Calculated properties

| crystal | symmetry | theory | result |
|---|---|---|---|
| AgCr4S8Zn | F-43m | PBEsol | unit cell volume (56 atoms) 978.4 Å³; volume per atom 17.47 Å³ |
| perovskite CuF3Rb | I4/mcm | PET-MAD-S 1.6 (machine-learned potential) | volume of the conventional unit cell (Z = 4) 281.6 Å³ |
| Ca5O14SrV4 | Amm2 | r2SCAN | unit cell volume 552.2 Å³; number of formula units Z 2 |
| F8Mo2O | C2/m | vdW-DF-C09 | unit-cell volume 322.6 Å³; number of formula units Z 2 |